First-principles data

MgMnC₂O₆ (R3̄, No. 148) was studied in r2SCAN+U, where its free path beyond which half of the heat is carried at 300 K by the Boltzmann equation in r2SCAN+U equals 17.7 nm and its share of the heat-carrying phonons' scattering that is by four-phonon collisions at 300 K by the Boltzmann equation in r2SCAN+U equals 9.2 %.